Calculations on cubic Sr₃PN (space group Pm-3m) with r2SCAN+rVV10 yield a nearest neighbours (Sr–N) of 2.52 Å and a nearest neighbours (Sr–P) of 3.56 Å.
With rMS-RPBEl, we obtain for tetragonal Nb₂CoZn (space group P4/mmm) a density of states within about 0.2 eV of the Fermi level of 0.802 states/eV per atom and a mean Fermi velocity of 3.194 10⁵ m/s.
With r2SCAN+rVV10, we obtain for the 121Sb Mössbauer spectrum of monoclinic Ca₄SbI₅ (space group C2/m) an isomer shift against InSb (Sb) of 1.73 mm/s, a quadrupole coupling (Sb) of -0.71 mm/s, a field gradient Vzz (Sb) of 1.62 ×10²¹ V/m² and a field gradient's asymmetry (Sb) of 0.90.
Calculations on the (100) surface plane of tetragonal MgHf₂Pt₂ (space group P4/mbm) (terminated by half a plane of Mg over Pt) with r2SCAN meta-GGA yield a work function of 4.22 eV.
With r2SCAN meta-GGA, we obtain for Ba3SrNb2O9 (space group P63/mmc) a field gradient Vzz (Sr) of -10.6 ×10²¹ V/m², a field gradient's asymmetry (Sr) of 0.00, a quadrupole coupling size (Sr) of 78.1 MHz, a highest NQR line (Sr) of 13.0 MHz, a field gradient Vzz (Nb) of 5.63 ×10²¹ V/m² and a field gradient's asymmetry (Nb) of 0.00.
With DFT (PBEsol), we obtain for Co4CuAg (space group P4/mmm) (1 + 1 superlattice) a density of 9.671 g/cm³, a mean distance to the nearest neighbour of 2.414 Å, a lattice constant a of 2.599 Å, a lattice constant c of 10.35 Å, a mean distance from Ag to its 12 nearest neighbours of 2.687 Å and a mean distance from Cu to its 12 nearest neighbours of 2.534 Å.
With r2SCAN+U, we obtain for the (100) surface plane of triclinic AlTiW₂O₈ (space group P-1) (terminated by 3 O over O) a surface energy of 1.42 J/m2.
Calculations on the V_Zn defect in trigonal ordered Mg₀.₅Zn₀.₅Se (space group P3m1) with r2SCAN+rVV10 with HSE06 band edges yield a zero phonon line (electron capture at charge -1) of 1.25 eV, a relaxation energy (electron capture at charge -1) of 0.43 eV, a mean phonon energy (electron capture at charge -1) of 30 meV, a lower bound on the Huang Rhys factor (electron capture at charge -1) of 14.1, a classical barrier to nonradiative capture (electron capture at charge -1) of 0.39 eV and an emission peak if radiative (electron capture at charge -1) of 0.82 eV.
Calculations on rhombohedral SrHf(BO₃)₂ (space group R-3) with HSE06 hybrid DFT yield a lattice thermal conductivity along a at 300 K by the Boltzmann equation in HSE06 of 5.65 W/(m K), a lattice thermal conductivity along b at 300 K by the Boltzmann equation in HSE06 of 5.65 W/(m K), a lattice thermal conductivity along c at 300 K by the Boltzmann equation in HSE06 of 3.59 W/(m K), a free path beyond which half of the heat is carried at 300 K by the Boltzmann equation in HSE06 of 25.5 nm, a mean lattice thermal conductivity with one isotope of each element at 300 K by the Boltzmann equation in HSE06 of 5.03 W/(m K) and a share of the heat-carrying phonons' scattering that is by four-phonon collisions at 300 K by the Boltzmann equation in HSE06 of 7.7 %.
Calculations on tetragonal YCu₉Ga₂ (space group I4₁/amd) with r2SCAN meta-GGA yield a reflectance (450 nm) of 55 %, a reflectance (550 nm) of 61 %, a reflectance (633 nm) of 71 % and a reflectance (650 nm) of 73 %.
Calculations on ZrVO4 (space group C2/m) with r2SCAN+U yield a rms displacement along one axis at 0 K (Zr) of 0.033 Å, a rms displacement along one axis at 0 K (V) of 0.038 Å and a rms displacement along one axis at 0 K (O) of 0.059 Å.
Calculations on Ti3WMn2 (space group P4/mmm) with r2SCAN meta-GGA yield a formation energy of -0.05 eV/atom.
With r2SCAN meta-GGA, we obtain for orthorhombic KLi₂As (space group Pmmn) a bulk modulus of 22 GPa.
Calculations on tetragonal Ba₂Mg₄Ge₃Bi (space group P-4m2) with r2SCAN meta-GGA yield an interband ε2 (3 eV) of 19 and an interband ε2 (5 eV) of 5.7.
With r2SCAN+rVV10, we obtain for monoclinic Sb₂OSe₂ (space group C2/m) a field gradient Vzz (O) of -8.34 ×10²¹ V/m², a field gradient's asymmetry (O) of 0.28, a quadrupole coupling size (O) of 5.16 MHz and a highest NQR line (O) of 1.53 MHz.
With HSE06 hybrid DFT, we obtain for trigonal HfPt₄Se₇Te₃ (space group P3m1) a computed band gap of 0.00 eV.
With r2SCAN+rVV10 with HSE06 band edges, we obtain for the CsHgF₃(110) (Pm-3m)/ZnS(110) (F-43m) heterojunction a valence offset (film less substrate) of -1.42 eV and a conduction offset (film less substrate) of -2.49 eV.
Calculations on monoclinic In₂Sn₂S₅ (space group C2/m) with r2SCAN+rVV10 yield a bulk modulus of 37 GPa.
With HSE06 + spin-orbit coupling, we obtain for hole transport in tetragonal AgGaSnTe₄ (space group I-4) a Seebeck coefficient at 900 K (doping 1e+18 per cm³) of 571 μV/K, a Seebeck coefficient at 900 K (doping 1e+19 per cm³) of 394 μV/K, a Seebeck coefficient at 900 K (doping 1e+20 per cm³) of 228 μV/K and a Seebeck coefficient at 900 K (doping 1e+21 per cm³) of 103 μV/K.
Calculations on C13H12Cl2O5 (space group P21) with r2SCAN+rVV10 yield an electron density of states mass of 4.2 m_e, an effective density of conduction states at 300 K of 2.1e+20 per cm³, a distance to the next conduction band of 0.26 eV, a hole mass of 18 m_e, a hole density of states mass of 11 m_e and an effective density of valence states at 300 K of 9.7e+20 per cm³.
With r2SCAN meta-GGA, we obtain for Li2Pt2Ti2O9 (space group P-1) a volume of 10.6 Å³/atom.
With r2SCAN+rVV10, we obtain for Fr2LiSbBr6 (space group Fm-3m) an electrons per atom (filled shells, Sb 5s) of 2.0, a band centre from the valence band top (filled shells, Sb 5s) of -7.53 eV, an electrons per atom (filled shells, Sb 5p) of 2.1, an electrons per atom (filled shells, Br 4p) of 5.6 and a band centre from the valence band top (filled shells, Br 4p) of -1.86 eV.
Calculations on the (001) surface plane of cubic CaMnF₆ (space group Fm-3m) (8.1-Å-thick slab) with r2SCAN meta-GGA yield a surface energy of 0.31 J/m2.
Calculations on monoclinic NiGa₂GeO₆ (space group C2/c) (T = 600 K) with r2SCAN+U yield a frequency below which heat is carried in 100 nm grains (50%) of 90 cm-1 and a frequency below which heat is carried in 100 nm grains (90%) of 232 cm-1.